1. CaAg2NpCl8 in P2/m: r²SCAN+rVV10 mh* along b 1.1 m_e, effective mass of holes at an angle of 3° to [101] 3.0 m_e